Crystal & Space group & Case & Theory & Remark & Result \\
\hline
β-Si3N4 & P63/m & Ge on N's site & r2SCAN, against HSE06's band edges & - & defect's donor level, below the conduction-band bottom 2.31 eV; defect's acceptor level, above the valence-band top 4.30 eV; defect's deepest level, from the nearer band edge 2.31 eV; peak of the defect's emission 3.55 eV; defect's classical barrier to capture 4.17 eV \\
corundum-type Mg$_{4}$Ta$_{2}$O$_{9}$ & - & $\mathrm{H_{i}}$ defect & r2SCAN, against HSE06's band edges & - & defect's donor level, below the conduction-band bottom 1.96 eV; defect's acceptor level, above the valence-band top 3.99 eV; defect's deepest level, from the nearer band edge 1.96 eV; formation energy of interstitial H⁺ at the valence-band top, from H2 gas -2.03 eV \\
Cd5ZnO6 & C2/m & interstitial Li & a hydrogen-like model (on r2SCAN's band mass) & a hydrogen-like estimate & defect's donor level, below the conduction-band bottom 0.00 eV; defect's deepest level, from the nearer band edge 0.00 eV \\
monoclinic Al$_{2}$Si$_{2}$O$_{7}$ & C2/c & $\mathrm{F_{i}}$ defect & r2SCAN, against HSE06's band edges & - & defect's donor level, below the conduction-band bottom 5.74 eV; defect's acceptor level, above the valence-band top 1.93 eV; defect's deepest level, from the nearer band edge 1.93 eV \\
monoclinic HfO$_{2}$ & P2$_{1}$/c & $\mathrm{Ni_{i}}$ defect & r2SCAN, against HSE06's band edges & - & defect's donor level, below the conduction-band bottom 1.73 eV; defect's deepest level, from the nearer band edge 2.70 eV \\
AgAlS2 & Pna21 & Be on Al's site & r2SCAN+rVV10, against HSE06's band edges & - & defect's donor level, below the conduction-band bottom 3.13 eV; defect's acceptor level, above the valence-band top 0.24 eV; defect's deepest level, from the nearer band edge 0.24 eV \\
Cd4Se3S & Pmn21 & interstitial N & r2SCAN, against HSE06's band edges & - & defect's donor level, below the conduction-band bottom 0.56 eV; defect's deepest level, from the nearer band edge 0.56 eV \\
CaNbO4 & P-1 & W on Nb's site & r2SCAN, against HSE06's band edges & - & defect's donor level, below the conduction-band bottom 3.07 eV; defect's acceptor level, above the valence-band top 1.63 eV; defect's deepest level, from the nearer band edge 2.30 eV \\